Cr(PO₄)F (P1̄, No. 2) by r2SCAN+U → m_e* at 12° from b 0.63 mₑ, effective mass of electrons at an angle of 20° to the crystallographic a axis 1.6 mₑ, electron effective mass m_e* at 11° from the (001) normal 4.7 mₑ
WIr2Pt (Ama2) by r²SCAN → D(E_F) 0.62 per eV per atom
SrCaAuAg (F4̄3m, No. 216) by PBEsol → calculated band gap 0.00 eV
La2NiAu3 (Pmm2) by r²SCAN → reflectance (λ = 450 nm) 50 %, reflectance (λ = 550 nm) 47 %, reflectance (λ = 633 nm) 52 %, reflectance (λ = 650 nm) 54 %
KCaClBr₂ (Cmcm, No. 63) by HSE06 → calculated band gap 5.85 eV
C₁₄H₁₄O₄ (P2₁, No. 4) by r2SCAN+rVV10 → carbon 2p occupation number per atom 2.7, VBM-referenced center of mass of the occupied C 2p partial DOS -5.09 eV, hydrogen 1s occupation number per atom 0.7, VBM-referenced center of mass of the occupied H 1s partial DOS -5.46 eV, oxygen 2p occupation number per atom 4.5, VBM-referenced center of mass of the occupied O 2p partial DOS -3.81 eV
ScPd₄CuGa₂ (P4/mmm, No. 123) by r²SCAN → formation energy per atom -0.66 eV atom⁻¹
Cu₃AgCl₄ (I4̄2m, No. 121), -1.6% biaxial strain in the (001) plane by r²SCAN → lowest zone-center optical phonon frequency (negative if imaginary) 10.23 cm-1
K3Sr2US6 (C2/m) by r2SCAN+rVV10 → ⟨q_Bader⟩(K) 0.81 e, ⟨q_Bader⟩(Sr) 1.52 e, ⟨q_Bader⟩(U) 2.21 e, ⟨q_Bader⟩(S) -1.28 e
TiMnCo₂Pt₂Al₂ (P4̄m2, No. 115) by r²SCAN → lightness (L*) 78, color coordinate a* -2, b* (CIELAB color) -2, chroma (C*_ab) 3
Ra₂SrSe₃ (P3̄m1, No. 164), Br_Se defect, site 1b at 0 0 0.5, in the growth that favours it most by r2SCAN+rVV10 with HSE06 band edges → ΔE_f(q = +1) with the Fermi energy at the VBM -2.76 eV, ΔE_f(q = 0) with the Fermi energy at the VBM 0.15 eV
ordered Sn₀.₅Ge₀.₅S (Pmm2, No. 25) by r²SCAN → ⟨q_Bader⟩(Sn) 1.07 e, ⟨q_Bader⟩(Ge) 0.84 e, ⟨q_Bader⟩(S) -0.95 e